Computed values

formula	symmetry	functional	result
SrSi(BO3)2	I-42d	r²SCAN	total magnetic moment 0.00 μB/formula unit
orthorhombic LaCoSi2O7	Cmme	r²SCAN	magnetic moment 0.00 μB per formula unit
SnO2	Pnma	r²SCAN	magnetic moment per formula unit 0.00 μB
rhombohedral VF3 (vanadium trifluoride)	R-3c	r²SCAN	net magnetic moment 2.0 μB/formula unit
monoclinic SrZn(SCN)4	C2	r²SCAN	total spin moment 0.00 μB per formula unit
rhombohedral KPa(BO3)2	R-3	r2SCAN+rVV10	magnetic moment per formula unit 0.00 μB
tetragonal Ag2TeF6	P4_2/mnm	r2SCAN+rVV10	magnetic moment 0.00 μB per formula unit
rhombohedral Ag3BiCl6	R-3	optB86b-vdW	magnetic moment 0.00 μB per formula unit
monoclinic La2Cd9Bi9	Cm	r²SCAN	total spin moment per formula unit 0.00 μB
rhombohedral Ca3TeO6 (tricalcium tellurate)	R-3	r²SCAN	net moment per formula unit 0.00 μB
ZrMn2Ga4	I4/mmm	r²SCAN	total spin moment 0.00 μB per formula unit
tetragonal CoPd5	P4/mmm	r²SCAN	net moment per formula unit 3.62 μB